Ba2GdWO6 in Fm-3m | r²SCAN (remark: the magnetic order is undecided) | magnetic moment 7.99 μB per formula unit
MnIn2 in P4/mmm | PBEsol (remark: other calculations of this phase find no net moment) | magnetic moment 2.10 μB per formula unit
Pt3Al in P4/mbm | r²SCAN | magnetic moment 0.00 μB per formula unit
CuInTeS in I2_12_12_1 | r²SCAN | magnetic moment 0.00 μB per formula unit
MgAlPO in Pnma | r2SCAN+rVV10 | magnetic moment 0.00 μB per formula unit
Ba2Pb(AsO4)2 in R-3m | r²SCAN | magnetic moment 0.00 μB per formula unit
TiGeTe in P4/nmm | PBEsol | magnetic moment 0.00 μB per formula unit
Li2YbSnO4 in Imm2 | r²SCAN | magnetic moment 0.00 μB per formula unit
EuNiZnAl2 in Fmm2 | WC (remark: another spin order may be lower) | magnetic moment 6.85 μB per formula unit
SrLaFeTcO6 in P4/mmm | r2SCAN+U | magnetic moment 0.00 μB per formula unit
fergusonite LuNbO4 in C2/c | r²SCAN | magnetic moment 0.00 μB per formula unit
K3Pd4Bi4 in Pm | r2SCAN+rVV10 | magnetic moment 0.00 μB per formula unit
Mn4AgAl3 in P4/mmm | PBEsol | magnetic moment 0.00 μB per formula unit
Fe13Ga3 in Amm2 | TASK | magnetic moment 35.37 μB per formula unit
Sm4O4S3 in Amm2 | r²SCAN (remark: 4f moments left out) | magnetic moment 0.00 μB per formula unit
Ru2CoCu in R-3m | TM (remark: doubtful; another spin order may be lower) | magnetic moment 1.29 μB per formula unit
CaNi2F6 in P-31m | r2SCAN+U | magnetic moment 4.00 μB per formula unit
PtGe3 in Cmce | r²SCAN | magnetic moment 0.00 μB per formula unit
Mn3Pd2Te8 in C2/m | r2SCAN+rVV10 | magnetic moment 0.00 μB per formula unit
V4MoRh5 in P4/mmm | r²SCAN | magnetic moment 0.00 μB per formula unit
FePtNi6 in P4/mmm | r²SCAN | magnetic moment 7.62 μB per formula unit
Hf3NbC4 in R-3m | r²SCAN | magnetic moment 0.00 μB per formula unit
Pd5InTe2 in I4/mmm | r²SCAN | magnetic moment 0.00 μB per formula unit
ZnP4 in P2_1/c | r2SCAN+rVV10 | magnetic moment 0.00 μB per formula unit